compound  space group  case  theory  remark  result  measured
ordered Hf0.5Ti0.5CoSb  Pm  -  r2SCAN shifted to the HSE06 gap  -  refractive index extrapolated to infinite wavelength 4.12; ion-clamped dielectric constant 16.9; n(589 nm) 6.31; double refraction at long wavelengths 0.011; refractive-index anisotropy at 589 nm 0.125; direct absorption onset at α = 1 μm⁻¹ 1.99 eV  -
Pt5SnP  P4/mmm  -  DFT (r2SCAN)  -  calculated density 16.80 g cm⁻³; atomization energy per atom 5.42 eV/atom; density of states at the Fermi level 0.331 per eV per atom  -
monoclinic zirconia  P2_1/c  Ta_Zr-Si_Zr  PBE0  some electrons of Si_Zr–Ta_Zr(-2) may be the host's own; some electrons of Si_Zr(-2) may be the host's own  binding energy of the complex (positive means attraction) for Si_Zr⁻² + Ta_Zr⁰ ⇌ (Si_Zr-Ta_Zr)⁻² 0.11 eV  -
La3MnAl3Si2  P-62m  -  DFT (r2SCAN)  -  relative change in magnetic moment per unit volumetric strain, (dM/M)/(dV/V) 0.58; bulk modulus 70.5 GPa  -
Ca3Ga11  Immm  -  DFT (r2SCAN)  -  real permittivity ε′ at 633 nm -5.8; imaginary part of the dielectric function at 633 nm 28  -
orthorhombic RbO(001)/tetragonal ZrO2(100) junction, lattice match 2  -  -  r2SCAN+rVV10 with HSE06 band edges  -  valence band step from ZrO2 to RbO 4.15 eV; conduction band step from ZrO2 to RbO 1.96 eV  -
SrGa2S4  Cccm  -  hybrid DFT (HSE06)  -  computed Eg 3.86 eV  SrGa2S4 (orthorhombic, Fddd): band gap 4.4 eV
CeBC  Cmcm  -  DFT (r2SCAN)  -  volume 13.6 Å³/atom  -